{"compound": "HfZr2Ni2", "space_group": "P4/mbm", "method": "r²SCAN", "hull distance [meV atom⁻¹]": 63, "E_coh [eV atom⁻¹]": 5.73, "DOS at E_F [per eV per atom]": 1.01, "unrenormalized Sommerfeld coefficient γ_0 [mJ/(mol K²)]": 11.90, "mass per unit volume [g/cm³]": 9.06, "ΔE_f with SOC [eV atom⁻¹]": -0.324}